When Mg3ZnO4 (I4/mmm) is calculated with r2SCAN, the cell volume is 150.4 Å³, the number of formula units Z is 2 and the volume per atom is 9.400 Å³.